According to HISS, hcp Al in No. 194 (uniaxial [0001] strain of +1.6%, laterally clamped) has a lowest optical phonon at the zone centre (negative if imaginary) of 141.7 cm⁻¹.
According to DFT (r2SCAN), Mo<sub>2</sub>ZrScC<sub>3</sub> in No. 8 has an elastic constant (C46) of 4.2 GPa.
According to Boltzmann equation in r2SCAN, monoclinic ScOF in P21/c has a share of the lattice thermal conductivity that is tunnelling between modes at 300 K by the Boltzmann equation in r2SCAN of 6.96 %, a ratio of the best direction's lattice thermal conductivity to the worst's at 300 K by the Boltzmann equation in r2SCAN of 1.45, a lattice thermal conductivity in its worst direction at 300 K by the Boltzmann equation in r2SCAN of 6.48 W/(m K), a mean width of the phonons, as a share of their frequency, in r2SCAN at 300 K of 1.9 % and a mean lattice thermal conductivity in r2SCAN at 300 K of 8.02 W/(m K).
At the DFT (r2SCAN) level, Ni<sub>16</sub>Nb<sub>6</sub>Ge<sub>7</sub> in No. 225 shows a bulk modulus of 218 GPa.